Experiment gives ZnO (P63mc) a refractive index of 2 (wurtzite, 300 K) and a size of the birefringence of 0.016 (zincite, at 589 nm, natural crystal, 99.63% ZnO). When wurtzite ZnO in P63mc (on the r2SCAN structure) is calculated with HSE (remark: on the structure from r²SCAN, of the electrons alone, at long wavelengths), the index of refraction (n) is 1.93 and the double refraction is 0.0158.

We ran r²SCAN with HSE06 band edges on a Mn-on-Sc substitution in Sc₃Ga₅O₁₂ in Ia3̄d (remark: further charges may be stable) and found that its no-phonon line energy for electron trapping by the defect in charge state 0 is 3.15 eV, its structural relaxation energy after a defect of charge 0 captures an electron is 1.44 eV, its mean phonon energy E_ph for capture of an electron by the 0 charge state is 55 meV, its lower limit of the Huang-Rhys parameter for electron capture at q = 0 is 26.0 and its emission maximum assuming radiative electron capture by a center of charge 0 is 1.71 eV.

When MnNiZn₆ in Fm3̄m is calculated with MS-B86bl (remark: not the ground state), the density of electronic states g(E) within roughly 0.2 eV on either side of the Fermi level is 0.461 states/eV per atom, the spin polarization around the Fermi energy is -17.19 % and the largest on-site spin moment is 2.929 μ_B.

When MnV₂O₆ in C2/c (at T = 300 K) is calculated with r²SCAN+U, the 50% quantile of the κ_L-weighted phonon frequency distribution is 63 cm-1 and the 90% quantile of the κ_L-weighted phonon frequency distribution is 520 cm-1.

When La₄AgZn₃ in P4/mmm is calculated with r²SCAN, the reflectivity for light of wavelength 450 nm is 61 %, the reflectivity for light of wavelength 550 nm is 59 %, the reflectivity for light of wavelength 633 nm is 59 % and the reflectivity for light of wavelength 650 nm is 59 %.

When CaPdCl6 in P-31c is calculated with r²SCAN+rVV10, the average electron effective mass is 7.40 m_e.

When Sr₂MgIn in Cmcm is calculated with r²SCAN, the B_0 is 27 GPa.

We ran r²SCAN on Cr₈Co in I4/mmm and found that its number of 3d electrons per chromium atom in filled states is 5.1, its centre of gravity of the occupied Cr 3d states with respect to the Fermi energy is -2.32 eV, its number of 3d electrons per cobalt atom in filled states is 7.8 and its centre of gravity of the occupied Co 3d states with respect to the Fermi energy is -2.14 eV.